Calculated properties

When a Re-for-Mo substitution (Re_{Mo}) in MoSeS (P3̄m1, no. 164) is calculated with r2SCAN+rVV10 with HSE06 band edges, the 0–0 transition energy for hole capture starting from charge state 0 is 0.87 eV, the Franck–Condon shift for hole capture at charge 0 is 0.12 eV, the ⟨ħω⟩ (h⁺ capture, initial q = 0) is 24 meV, the lower-bound estimate of the Huang–Rhys parameter S for hole trapping in charge state 0 is 4.9, the crossing-point barrier for nonradiative multiphonon hole capture by the center in charge state 0 is 1.23 eV and the emission maximum assuming radiative hole capture by a center of charge 0 is 0.76 eV. When a N-for-O substitution (N_{O}) in BaBi₂O₄ (C2/m, no. 12) (4i Wyckoff site with reduced coordinates (0.08, 0, 0.17)) is calculated with r2SCAN+rVV10 with HSE06 band edges, the zero-phonon transition energy for electron capture by the q = 0 defect is 2.37 eV, the Franck-Condon shift dFC for capture of an electron by a center of charge 0 is 0.70 eV, the mean phonon energy ħω for electron capture at q = 0 is 40 meV, the lower bound on the HR factor for electron capture at charge 0 is 17.6, the classical CC-diagram barrier to nonradiative electron trapping by a defect of charge 0 is 1.00 eV and the peak emission energy Eem for electron capture at charge 0 (if radiative) is 1.67 eV. We ran r2SCAN with HSE06 band edges on a Cd-on-Se antisite defect (Cd_{Se}) in CdBe₂Se₃ (Fdd2, no. 43) (16b site (0.03, 0.42, 0.62)) and found that its zero-phonon transition energy for electron capture by the q = +2 defect is 1.69 eV, its Franck-Condon shift dFC for capture of an electron by a center of charge +2 is 0.48 eV, its mean phonon energy ħω for electron capture at q = +2 is 26 meV, its classical CC-diagram barrier to nonradiative electron trapping by a defect of charge +2 is 0.75 eV, its peak emission energy Eem for electron capture at charge +2 (if radiative) is 1.21 eV and its emission linewidth at 300 K for electron capture by the +2 charge state is 0.39 eV. We ran r2SCAN with HSE06 band edges on a W-for-Sb substitution (W_{Sb}) in double perovskite Ba₂YSbO₆ (remark: further charges may be stable) and found that its 0–0 transition energy for hole capture starting from charge state 0 is 3.96 eV, its Franck–Condon shift for hole capture at charge 0 is 0.97 eV, its ⟨ħω⟩ (h⁺ capture, initial q = 0) is 86 meV, its lower-bound estimate of the Huang–Rhys parameter S for hole trapping in charge state 0 is 11.3, its crossing-point barrier for nonradiative multiphonon hole capture by the center in charge state 0 is 2.30 eV and its emission maximum assuming radiative hole capture by a center of charge 0 is 2.99 eV. When W vacancy in 3R-WSe2 (R3m) is calculated with r2SCAN+rVV10 with HSE06 band edges (remark: further charges may be stable), the 0–0 transition energy for hole capture starting from charge state -2 is 0.89 eV, the Franck–Condon shift for hole capture at charge -2 is 0.07 eV, the emission maximum assuming radiative hole capture by a center of charge -2 is 0.82 eV and the full width at half maximum of the emission band at 300 K for hole capture at charge -2 is 0.14 eV. We ran r2SCAN with HSE06 band edges on Al on Si's site in BaSi2O2N2 (Pbcn) (remark: further charges may be stable) and found that its zero-phonon transition energy for electron capture by the q = 0 defect is 3.36 eV, its Franck-Condon shift dFC for capture of an electron by a center of charge 0 is 1.21 eV, its mean phonon energy ħω for electron capture at q = 0 is 78 meV, its lower bound on the HR factor for electron capture at charge 0 is 15.6, its classical CC-diagram barrier to nonradiative electron trapping by a defect of charge 0 is 0.95 eV and its peak emission energy Eem for electron capture at charge 0 (if radiative) is 2.15 eV. When an O vacancy (V_{O}) in RbLaW₂O₈ (C2/m, no. 12) (4i Wyckoff site with reduced coordinates (0.49, 0, 0.65)) is calculated with r2SCAN with HSE06 band edges, the 0–0 transition energy for hole capture starting from charge state +1 is 3.03 eV, the Franck–Condon shift for hole capture at charge +1 is 1.21 eV, the ⟨ħω⟩ (h⁺ capture, initial q = +1) is 52 meV, the lower-bound estimate of the Huang–Rhys parameter S for hole trapping in charge state +1 is 23.3, the crossing-point barrier for nonradiative multiphonon hole capture by the center in charge state +1 is 0.68 eV and the emission maximum assuming radiative hole capture by a center of charge +1 is 1.81 eV. We ran r2SCAN+rVV10 with HSE06 band edges on interstitial Se in GeSeS (P21/c) and found that its zero-phonon transition energy for electron capture by the q = +1 defect is 2.12 eV, its Franck-Condon shift dFC for capture of an electron by a center of charge +1 is 0.26 eV, its mean phonon energy ħω for electron capture at q = +1 is 25 meV, its lower bound on the HR factor for electron capture at charge +1 is 10.3, its classical CC-diagram barrier to nonradiative electron trapping by a defect of charge +1 is 3.30 eV and its peak emission energy Eem for electron capture at charge +1 (if radiative) is 1.86 eV. We ran r2SCAN+rVV10 with HSE06 band edges on a Cd-on-Te antisite defect (Cd_{Te}) in MgCdTe₂ (R3m, no. 160) (Wyckoff position 3a (0, 0, 0.88)) and found that its zero-phonon transition energy for electron capture by the q = +1 defect is 1.19 eV, its Franck-Condon shift dFC for capture of an electron by a center of charge +1 is 0.78 eV, its mean phonon energy ħω for electron capture at q = +1 is 9 meV, its lower bound on the HR factor for electron capture at charge +1 is 89.0 and its classical CC-diagram barrier to nonradiative electron trapping by a defect of charge +1 is 0.05 eV. We ran r2SCAN with HSE06 band edges on an O-on-S antisite defect (O_{S}) in Y₃ONS₂ (C2/m, no. 12) (4i Wyckoff site with reduced coordinates (0.22, 0, 0.15)) and found that its zero-phonon transition energy for electron capture by the q = +1 defect is 2.99 eV, its Franck-Condon shift dFC for capture of an electron by a center of charge +1 is 0.65 eV, its mean phonon energy ħω for electron capture at q = +1 is 37 meV, its lower bound on the HR factor for electron capture at charge +1 is 17.4, its classical CC-diagram barrier to nonradiative electron trapping by a defect of charge +1 is 2.13 eV and its peak emission energy Eem for electron capture at charge +1 (if radiative) is 2.35 eV. We ran r2SCAN with HSE06 band edges on N on O's site in Ba3MgTa2O9 (P-3m1) (site 3e at 0.5 0 0) and found that its zero-phonon transition energy for electron capture by the q = 0 defect is 2.99 eV, its Franck-Condon shift dFC for capture of an electron by a center of charge 0 is 1.20 eV, its mean phonon energy ħω for electron capture at q = 0 is 52 meV, its lower bound on the HR factor for electron capture at charge 0 is 22.9 and its peak emission energy Eem for electron capture at charge 0 (if radiative) is 1.79 eV. When a S vacancy (V_{S}) in Cu₂ZnSiTe₂S₂ (C2, no. 5) is calculated with r2SCAN with HSE06 band edges, the 0–0 transition energy for hole capture starting from charge state -1 is 1.10 eV, the Franck–Condon shift for hole capture at charge -1 is 0.16 eV, the ⟨ħω⟩ (h⁺ capture, initial q = -1) is 21 meV, the crossing-point barrier for nonradiative multiphonon hole capture by the center in charge state -1 is 1.40 eV, the emission maximum assuming radiative hole capture by a center of charge -1 is 0.94 eV and the full width at half maximum of the emission band at 300 K for hole capture at charge -1 is 0.22 eV. We ran HSE06 on a N self-interstitial (Nᵢ) in sinoite (Si₂ON₂) and found that its zero-phonon transition energy for electron capture by the q = 0 defect is 3.30 eV, its Franck-Condon shift dFC for capture of an electron by a center of charge 0 is 1.75 eV, its peak emission energy Eem for electron capture at charge 0 (if radiative) is 1.54 eV and its emission linewidth at 300 K for electron capture by the 0 charge state is 0.99 eV. We ran r2SCAN+rVV10 with HSE06 band edges on a Cu-on-Li antisite defect (Cu_{Li}) in NaLi₂CuBr₄ (I4̄2m, no. 121) and found that its zero-phonon transition energy for electron capture by the q = +1 defect is 3.17 eV, its Franck-Condon shift dFC for capture of an electron by a center of charge +1 is 0.19 eV, its peak emission energy Eem for electron capture at charge +1 (if radiative) is 2.98 eV and its emission linewidth at 300 K for electron capture by the +1 charge state is 0.23 eV. When a Fe-for-Sn substitution (Fe_{Sn}) in spinel Sn₃N₄ (Fd3̄m, no. 227) (Wyckoff position 16d at (0.5, 0.5, 0.5)) is calculated with r2SCAN with HSE06 band edges (remark: further charges may be stable), the 0–0 transition energy for hole capture starting from charge state 0 is 0.86 eV, the Franck–Condon shift for hole capture at charge 0 is 0.18 eV, the emission maximum assuming radiative hole capture by a center of charge 0 is 0.67 eV and the full width at half maximum of the emission band at 300 K for hole capture at charge 0 is 0.23 eV. When a Zn vacancy (V_{Zn}) in ZnGaON (Pca2₁, no. 29) is calculated with r2SCAN with HSE06 band edges, the zero-phonon transition energy for electron capture by the q = -1 defect is 0.75 eV, the Franck-Condon shift dFC for capture of an electron by a center of charge -1 is 0.65 eV, the mean phonon energy ħω for electron capture at q = -1 is 56 meV, the lower bound on the HR factor for electron capture at charge -1 is 11.5 and the classical CC-diagram barrier to nonradiative electron trapping by a defect of charge -1 is 0.00 eV. When a Ge-on-Y antisite defect (Ge_{Y}) in pyrochlore Y₂Ge₂O₇ (Fd3̄m, no. 227) is calculated with r2SCAN with HSE06 band edges, the 0–0 transition energy for hole capture starting from charge state -1 is 3.07 eV, the Franck–Condon shift for hole capture at charge -1 is 1.51 eV, the ⟨ħω⟩ (h⁺ capture, initial q = -1) is 46 meV, the lower-bound estimate of the Huang–Rhys parameter S for hole trapping in charge state -1 is 32.6, the crossing-point barrier for nonradiative multiphonon hole capture by the center in charge state -1 is 0.40 eV and the emission maximum assuming radiative hole capture by a center of charge -1 is 1.56 eV. We ran r2SCAN with HSE06 band edges on a Sc vacancy (V_{Sc}) in zircon-type ScAsO₄ (I4₁/amd, no. 141) (remark: further charges may be stable) and found that its zero-phonon transition energy for electron capture by the q = -2 defect is 3.99 eV, its Franck-Condon shift dFC for capture of an electron by a center of charge -2 is 1.17 eV, its mean phonon energy ħω for electron capture at q = -2 is 64 meV, its lower bound on the HR factor for electron capture at charge -2 is 18.5, its classical CC-diagram barrier to nonradiative electron trapping by a defect of charge -2 is 1.69 eV and its peak emission energy Eem for electron capture at charge -2 (if radiative) is 2.82 eV. We ran r2SCAN+rVV10 with HSE06 band edges on an As vacancy (V_{As}) in GeAsSe (Pnna, no. 52) and found that its zero-phonon transition energy for electron capture by the q = 0 defect is 1.40 eV and its mean phonon energy ħω for electron capture at q = 0 is 15 meV. When a Ca-for-Si substitution (Ca_{Si}) in alpha-Si₃N₄ (multiplicity 6, Wyckoff letter c, fractional position 0.08, 0.51, 0) is calculated with DD-RSH-CAM (remark: further charges may be stable), the zero-phonon transition energy for electron capture by the q = -1 defect is 3.68 eV, the Franck-Condon shift dFC for capture of an electron by a center of charge -1 is 1.02 eV, the mean phonon energy ħω for electron capture at q = -1 is 91 meV, the lower bound on the HR factor for electron capture at charge -1 is 11.2, the classical CC-diagram barrier to nonradiative electron trapping by a defect of charge -1 is 1.72 eV and the peak emission energy Eem for electron capture at charge -1 (if radiative) is 2.65 eV. When a Fe-for-Au substitution (Fe_{Au}) in Au₂O₃ (Fdd2, no. 43) is calculated with r2SCAN with HSE06 band edges, the zero-phonon transition energy for electron capture by the q = +1 defect is 1.49 eV, the Franck-Condon shift dFC for capture of an electron by a center of charge +1 is 0.42 eV, the mean phonon energy ħω for electron capture at q = +1 is 52 meV, the lower bound on the HR factor for electron capture at charge +1 is 8.1, the classical CC-diagram barrier to nonradiative electron trapping by a defect of charge +1 is 0.68 eV and the peak emission energy Eem for electron capture at charge +1 (if radiative) is 1.07 eV. We ran r2SCAN with HSE06 band edges on a Br self-interstitial (Brᵢ) in Y₃O₄Br (Cmcm, no. 63) and found that its zero-phonon transition energy for electron capture by the q = 0 defect is 3.37 eV, its Franck-Condon shift dFC for capture of an electron by a center of charge 0 is 1.20 eV, its mean phonon energy ħω for electron capture at q = 0 is 44 meV, its lower bound on the HR factor for electron capture at charge 0 is 27.1, its classical CC-diagram barrier to nonradiative electron trapping by a defect of charge 0 is 0.99 eV and its peak emission energy Eem for electron capture at charge 0 (if radiative) is 2.18 eV. When a Ca self-interstitial (Caᵢ) in Ca₂TiO₄ (Pnma, no. 62) is calculated with r2SCAN with HSE06 band edges (remark: further charges may be stable), the 0–0 transition energy for hole capture starting from charge state +1 is 4.51 eV, the Franck–Condon shift for hole capture at charge +1 is 1.12 eV, the ⟨ħω⟩ (h⁺ capture, initial q = +1) is 68 meV, the lower-bound estimate of the Huang–Rhys parameter S for hole trapping in charge state +1 is 16.4, the crossing-point barrier for nonradiative multiphonon hole capture by the center in charge state +1 is 2.55 eV and the emission maximum assuming radiative hole capture by a center of charge +1 is 3.39 eV. When a Bi self-interstitial (Biᵢ) in mullite-type Bi₂Al₄O₉ is calculated with r2SCAN with HSE06 band edges (remark: further charges may be stable), the 0–0 transition energy for hole capture starting from charge state +2 is 2.36 eV, the Franck–Condon shift for hole capture at charge +2 is 0.70 eV, the ⟨ħω⟩ (h⁺ capture, initial q = +2) is 53 meV, the lower-bound estimate of the Huang–Rhys parameter S for hole trapping in charge state +2 is 13.2 and the emission maximum assuming radiative hole capture by a center of charge +2 is 1.66 eV. We ran r2SCAN with HSE06 band edges on a P-on-Ga antisite defect (P_{Ga}) in GaAlP₂ (P4̄m2, no. 115) and found that its zero-phonon transition energy for electron capture by the q = +2 defect is 1.25 eV, its Franck-Condon shift dFC for capture of an electron by a center of charge +2 is 0.29 eV, its mean phonon energy ħω for electron capture at q = +2 is 37 meV, its lower bound on the HR factor for electron capture at charge +2 is 7.9, its classical CC-diagram barrier to nonradiative electron trapping by a defect of charge +2 is 0.79 eV and its peak emission energy Eem for electron capture at charge +2 (if radiative) is 0.96 eV. When a N-for-O substitution (N_{O}) in ErBi₂O₄Cl (P4/mmm, no. 123) is calculated with r2SCAN with HSE06 band edges, the 0–0 transition energy for hole capture starting from charge state -1 is 1.41 eV, the Franck–Condon shift for hole capture at charge -1 is 0.91 eV, the ⟨ħω⟩ (h⁺ capture, initial q = -1) is 26 meV, the lower-bound estimate of the Huang–Rhys parameter S for hole trapping in charge state -1 is 34.7 and the crossing-point barrier for nonradiative multiphonon hole capture by the center in charge state -1 is 0.07 eV. We ran r2SCAN with HSE06 band edges on a C-for-O substitution (C_{O}) in BaTi₅O₁₁ (P2₁/c, no. 14) (on the 4e position, fractional coordinates 0.21, 0.57, 0.67) (remark: further charges may be stable) and found that its 0–0 transition energy for hole capture starting from charge state -2 is 3.21 eV, its Franck–Condon shift for hole capture at charge -2 is 0.79 eV, its ⟨ħω⟩ (h⁺ capture, initial q = -2) is 73 meV, its lower-bound estimate of the Huang–Rhys parameter S for hole trapping in charge state -2 is 10.8, its crossing-point barrier for nonradiative multiphonon hole capture by the center in charge state -2 is 1.84 eV and its emission maximum assuming radiative hole capture by a center of charge -2 is 2.42 eV. We ran r2SCAN with HSE06 band edges on a Ca-on-La antisite defect (Ca_{La}) in Ca₄LaO(BO₃)₃ (Cm, no. 8) (remark: further charges may be stable) and found that its zero-phonon transition energy for electron capture by the q = 0 defect is 4.71 eV, its Franck-Condon shift dFC for capture of an electron by a center of charge 0 is 1.29 eV, its mean phonon energy ħω for electron capture at q = 0 is 78 meV, its lower bound on the HR factor for electron capture at charge 0 is 16.7, its classical CC-diagram barrier to nonradiative electron trapping by a defect of charge 0 is 2.25 eV and its peak emission energy Eem for electron capture at charge 0 (if radiative) is 3.41 eV. We ran r2SCAN+rVV10 with HSE06 band edges on Sb on Ge's site in Cs2GeCl6 (Fm-3m) and found that its 0–0 transition energy for hole capture starting from charge state 0 is 1.81 eV and its ⟨ħω⟩ (h⁺ capture, initial q = 0) is 30 meV. When F on Te's site in AgCuAl2Te4 (I-4) is calculated with r2SCAN+rVV10 with HSE06 band edges, the zero-phonon transition energy for electron capture by the q = 0 defect is 1.22 eV and the Franck-Condon shift dFC for capture of an electron by a center of charge 0 is 1.11 eV. When an O self-interstitial (Oᵢ) in Ba₄PtTi₂O₁₀ (Cmce, no. 64) is calculated with r2SCAN with HSE06 band edges (remark: further charges may be stable), the 0–0 transition energy for hole capture starting from charge state -2 is 1.94 eV, the Franck–Condon shift for hole capture at charge -2 is 0.78 eV, the ⟨ħω⟩ (h⁺ capture, initial q = -2) is 32 meV, the lower-bound estimate of the Huang–Rhys parameter S for hole trapping in charge state -2 is 24.1, the crossing-point barrier for nonradiative multiphonon hole capture by the center in charge state -2 is 0.44 eV and the emission maximum assuming radiative hole capture by a center of charge -2 is 1.17 eV. We ran r2SCAN+rVV10 with HSE06 band edges on interstitial Se in MgCdSe2 (P-4m2) and found that its zero-phonon transition energy for electron capture by the q = +1 defect is 2.06 eV, its Franck-Condon shift dFC for capture of an electron by a center of charge +1 is 0.32 eV, its mean phonon energy ħω for electron capture at q = +1 is 26 meV, its lower bound on the HR factor for electron capture at charge +1 is 12.4, its classical CC-diagram barrier to nonradiative electron trapping by a defect of charge +1 is 2.37 eV and its peak emission energy Eem for electron capture at charge +1 (if radiative) is 1.74 eV.